| crystal | space group | case | functional | result |
|---|---|---|---|---|
| α-lanthanum metaborate | - | point defect F_{O}, Wyckoff site 8f, x = 0.2, y = 0.42, z = 0.5 | r2SCAN with HSE06 band edges | zero-phonon energy for hole capture at a centre of charge -1 4.54 eV; reorganization energy for hole capture by the q = -1 defect 2.64 eV; avg. phonon energy (h⁺ capture at q = -1) 84 meV; classical hole capture barrier from the configuration coordinate diagram (initial charge -1) 0.34 eV; peak photon energy emitted if hole capture by the -1 charge state is radiative 1.90 eV; FWHM at 300 K of the luminescence from hole capture by a centre of charge -1 1.15 eV |
| Nb4O5 | P4_2/nmc, #137 | - | PBEsol+DMFT | largest long-lived d-shell local moment in the paramagnetic state 0.110 μB; highest instantaneous on-site magnetic moment of the d electrons 1.576 μB; quasiparticle mass renormalization 1.143 |
| Cu4Au5In | P4/mmm, #123 | - | DFT-r2SCAN | ε_2^inter(0.5 eV) 84; ε_2^inter(0.75 eV) 48; ε_2^inter(1 eV) 26; ε_2^inter(1.25 eV) 12; ε_2^inter(1.5 eV) 5.9; ε_2^inter(2 eV) 6.6 |
| V2Ru3Zn | P4/mmm, #123 | [001] axis strained uniaxially by -2.4% | DFT-PBEsol | minimum optical phonon frequency ω_min at the Γ point (imaginary modes negative) 120.8 cm^-1 |
| B6AsP3Sb2 | P1, #1 | - | DFT-r2SCAN | V/N 14 Å³ per atom |
| Sc2Pd4CuSn | R-3m | - | DFT-r2SCAN | energy width ΔE of the hyperbolic window 0.00 eV; absorptive part ε_2 of the interband dielectric function averaged from 800 to 2500 nm 33 |
| SrGe (strontium monogermanide) | Pnma, #62 | - | DFT-r2SCAN | absorption cross section per particle volume (C_abs/V) for a small sphere immersed in water, 400 to 700 nm 11 μm²/μm³; absorption cross section per particle volume (C_abs/V) for a small sphere immersed in water, 700 to 1350 nm 4.6 μm²/μm³ |
| Ga2Se3 (gallium(III) selenide) | Cm, #8 | - | PET-MAD-S 1.6 (machine-learned potential) | maximum zone-centre vibrational frequency of the computational cell 297.7 cm^-1 |